Simulation summary

Calculations on ScIn2YN4 (space group C2/m) with r2SCAN yield a mean Y-site bond distance (CN = 6) of 2.367 Å.